HSE06 gives Al3BC (P63/mmc) an electron Fermi-surface complexity factor calculated with the HSE06 hybrid functional of 3.8, an effective mass m* of electrons along the axis of smallest mass from the HSE06 hybrid functional of 0.22 m_e, a HSE06 electron effective mass along the heaviest direction of 0.44 m_e, a smallest HSE06-calculated vertical energy difference between the electron band and the next band near the CB edge of 0.30 eV, an assured electron complexity factor (HSE06) of 3.8 and an assured HSE06 electron DOS effective mass of 0.65 m_e.